Computed values

Q: What does r2SCAN meta-GGA give for the Pd-Pt-Au compound PdPtAu (space group Pmma, orthorhombic)?
A: The calculated density is 17.38 g/cm3, the cohesive energy (E_coh) is 4.45 eV atom⁻¹ and the total DOS at the Fermi energy is 0.94 per eV per atom.

Task: estimate the DFT (PBE) result for FeSnTe2 (iron tin telluride) (space group P-1, triclinic).
Answer: ΔH_f -0.13 eV atom⁻¹

Task: estimate the DFT (PBEsol) result for HfWC2 (space group P-3m1).
Answer: calculated density 13.78 g/cm3, average distance from each atom to its closest neighbor 2.241 Å, lattice parameter a 3.114 Å, c-axis length 5.543 Å and average W-site bond length (6 nearest neighbors) 2.210 Å

Q: What does r2SCAN+rVV10 give for GdReO4Br2 (space group I-4m2, tetragonal)?
A: The calculated density is 5.21 g/cm3 and the cohesive energy (E_coh) is 5.47 eV atom⁻¹.

Q: What does PBE+D3(BJ) give for a two-dimensional structure of WSeTe (space group R3m, rhombohedral) (4L)?
A: The energy of cleavage is 0.69 J m⁻².

Q: What does DFT (PBEsol) give for δ-Al3Ni2 ([0001] axis strained uniaxially by +1%)?
A: The lattice parameter a is 3.996 Å, the c-axis length is 4.908 Å, the calculated density is 4.852 g/cm3, the average distance from each atom to its closest neighbor is 2.426 Å, the shortest Ni–X distance (X in the first shell) is 2.416 Å and the longest Ni bond length in the first coordination shell is 2.715 Å.
As measured, unstrained Al3Ni2 (hexagonal, P-3m1) has a = 4.028, c = 4.891 Å. As measured, unstrained Al3Ni2 (P-3m1) has a density of 4.787 g/cm³ (X-ray).

Task: estimate the r2SCAN meta-GGA result for ScZrTaB6 (scandium zirconium tantalum boride) (space group P6mm, hexagonal).
Answer: K_0 248 GPa

Task: estimate the r2SCAN meta-GGA result for Mo6BC2 (space group P-31m, trigonal).
Answer: total magnetic moment per atom 0.00 Bohr magnetons per atom